DFT results

r2SCAN meta-GGA run on LaCo2Zn (Pmma) finished: quadrupole coupling size (Zn) = 12.6 MHz, highest NQR line (Zn) = 3.36 MHz
r2SCAN+U run on Ba2Cu3ScO6 (P4/mmm) finished: quadrupole coupling size (Sc) = 1.17 MHz, highest NQR line (Sc) = 0.251 MHz